Q: What does DFT (r2SCAN) give for hexagonal close-packed Os?
A: The lightness in the CIE L*a*b* color space is 76, the a* value is 2, the b* (CIELAB color) is -12 and the CIELAB chroma C* is 12.

Q: What does DFT (r2SCAN) give for hexagonal InGa₄Bi [#191]?
A: The lightness in the CIE L*a*b* color space is 91, the a* value is -1, the b* (CIELAB color) is 1 and the CIELAB chroma C* is 2.

Q: What does DFT (r2SCAN) give for NbVSi2As2 [P4mm]?
A: The lightness in the CIE L*a*b* color space is 77, the a* value is -1, the b* (CIELAB color) is -3 and the CIELAB chroma C* is 3.

Task: estimate the DFT (r2SCAN) result for MgZn3Ga [P21/m].
Answer: lightness in the CIE L*a*b* color space 90, a* value -1, b* (CIELAB color) -3 and CIELAB chroma C* 3

Task: estimate the DFT (r2SCAN) result for orthorhombic YZrNi₂ [#38].
Answer: lightness in the CIE L*a*b* color space 79, a* value -1, b* (CIELAB color) 1 and CIELAB chroma C* 1

Q: What does r2SCAN+rVV10 give for orthorhombic Rb₂MgGaSb₂ [#72]?
A: The lightness in the CIE L*a*b* color space is 68, the a* value is 4, the b* (CIELAB color) is 9 and the CIELAB chroma C* is 9.

Q: What does DFT (r2SCAN) give for tetragonal Ba₂Pt₄AgZn₃ [#115]?
A: The lightness in the CIE L*a*b* color space is 76, the a* value is 2, the b* (CIELAB color) is 5 and the CIELAB chroma C* is 5.

Task: estimate the DFT (r2SCAN) result for tetragonal Sc₂Pt₂In [#127].
Answer: lightness in the CIE L*a*b* color space 79, a* value 4, b* (CIELAB color) 8 and CIELAB chroma C* 9

Q: What does DFT (r2SCAN) give for cubic Ta₃SiN₄ [#221]?
A: The lightness in the CIE L*a*b* color space is 87, the a* value is 1, the b* (CIELAB color) is 6 and the CIELAB chroma C* is 6.

Task: estimate the DFT (r2SCAN) result for orthorhombic Nb₅VRu₆ [#71].
Answer: lightness in the CIE L*a*b* color space 83, a* value -1, b* (CIELAB color) 1 and CIELAB chroma C* 1

Q: What does DFT (r2SCAN) give for orthorhombic Y₆Rh₅Pd [#65]?
A: The lightness in the CIE L*a*b* color space is 73, the a* value is 9, the b* (CIELAB color) is 12 and the CIELAB chroma C* is 15.

Q: What does DFT (r2SCAN) give for hexagonal PdIn₆Ge₂ [#189]?
A: The lightness in the CIE L*a*b* color space is 91, the a* value is -1, the b* (CIELAB color) is 0.00 and the CIELAB chroma C* is 1.

Task: estimate the DFT (r2SCAN) result for tetragonal Cu₅AlGe [#123].
Answer: lightness in the CIE L*a*b* color space 83, a* value 7, b* (CIELAB color) 8 and CIELAB chroma C* 10

Q: What does DFT (r2SCAN) give for monoclinic Cu₅In [#12]?
A: The lightness in the CIE L*a*b* color space is 83, the a* value is 17, the b* (CIELAB color) is 15 and the CIELAB chroma C* is 22.

Task: estimate the DFT (r2SCAN) result for rhombohedral LaNiPd₂Ga₄ [#166].
Answer: lightness in the CIE L*a*b* color space 76, a* value 1, b* (CIELAB color) 1 and CIELAB chroma C* 1

Task: estimate the DFT (r2SCAN) result for half-Heusler MgCuSn.
Answer: lightness in the CIE L*a*b* color space 55, a* value 22, b* (CIELAB color) -31 and CIELAB chroma C* 38

Q: What does DFT (r2SCAN) give for YScB4 [P6/mmm]?
A: The lightness in the CIE L*a*b* color space is 66, the a* value is 4, the b* (CIELAB color) is -2 and the CIELAB chroma C* is 4.

Task: estimate the DFT (r2SCAN) result for trigonal Ti₃AuCN [#164].
Answer: lightness in the CIE L*a*b* color space 78, a* value 0.00, b* (CIELAB color) 2 and CIELAB chroma C* 2

Q: What does DFT (r2SCAN) give for tetragonal BaAg₂In₆ [#123]?
A: The lightness in the CIE L*a*b* color space is 89, the a* value is 0.00, the b* (CIELAB color) is -1 and the CIELAB chroma C* is 1.

Task: estimate the DFT (r2SCAN) result for trigonal LaScZn₂Al₂ [#164].
Answer: lightness in the CIE L*a*b* color space 77, a* value -1, b* (CIELAB color) 4 and CIELAB chroma C* 4

Task: estimate the DFT (r2SCAN) result for rhombohedral ordered Nb₃In₀.₅Ga₀.₅ [#148].
Answer: lightness in the CIE L*a*b* color space 80, a* value 3, b* (CIELAB color) 2 and CIELAB chroma C* 4

Task: estimate the DFT (r2SCAN) result for tetragonal ScNiRhSi₂ [#119].
Answer: lightness in the CIE L*a*b* color space 77, a* value 3, b* (CIELAB color) 8 and CIELAB chroma C* 8

Task: estimate the DFT (r2SCAN) result for tetragonal BaIrIn₆ [#123].
Answer: lightness in the CIE L*a*b* color space 79, a* value 1, b* (CIELAB color) -4 and CIELAB chroma C* 4

Task: estimate the DFT (r2SCAN) result for W3Pt11 [Amm2].
Answer: lightness in the CIE L*a*b* color space 83, a* value -1, b* (CIELAB color) 1 and CIELAB chroma C* 1

Task: estimate the DFT (r2SCAN) result for orthorhombic LaAc₃N₄ [#65].
Answer: lightness in the CIE L*a*b* color space 53, a* value 1, b* (CIELAB color) 1 and CIELAB chroma C* 1

Q: What does r2SCAN+rVV10 give for tetragonal InSb₃ [#129]?
A: The lightness in the CIE L*a*b* color space is 88, the a* value is -2, the b* (CIELAB color) is -1 and the CIELAB chroma C* is 2.

Q: What does DFT (r2SCAN) give for tetragonal CaRuAl₄Si₂ [#123]?
A: The lightness in the CIE L*a*b* color space is 75, the a* value is 1, the b* (CIELAB color) is 2 and the CIELAB chroma C* is 2.

Task: estimate the DFT (r2SCAN) result for SrAu9Zn2 [I41/amd].
Answer: lightness in the CIE L*a*b* color space 91, a* value -4, b* (CIELAB color) 21 and CIELAB chroma C* 22

Task: estimate the DFT (r2SCAN) result for monoclinic Na₂Cu₂SnS₄ [#12].
Answer: lightness in the CIE L*a*b* color space 58, a* value 9, b* (CIELAB color) 16 and CIELAB chroma C* 18

Task: estimate the r2SCAN+rVV10 result for monoclinic AuGe₂Te₂ [#15].
Answer: lightness in the CIE L*a*b* color space 76, a* value -1, b* (CIELAB color) -2 and CIELAB chroma C* 2

Task: estimate the DFT (r2SCAN) result for AuCu3-type YIn3 [Pm-3m].
Answer: lightness in the CIE L*a*b* color space 88, a* value 0.00, b* (CIELAB color) 3 and CIELAB chroma C* 3

Task: estimate the DFT (r2SCAN) result for tetragonal ordered Mg₀.₈Zn₀.₂In [#123].
Answer: lightness in the CIE L*a*b* color space 95, a* value -1, b* (CIELAB color) 1 and CIELAB chroma C* 2